Calculations on monoclinic ordered Hf0.5Ti0.5NiSi0.25Ge0.75 [Cm] with HSE yield a unit cell volume (24 atoms) of 368.2 Å³. Calculations on trigonal LiAlGeSi6As2 [P3m1] with r²SCAN yield a volume of the conventional unit cell (Z = 1) of 232.6 Å³.